rhombohedral NaTlS<sub>2</sub> (space group R-3m) | r2SCAN | cell volume (hexagonal axes, 12 atoms) 266.0 Å³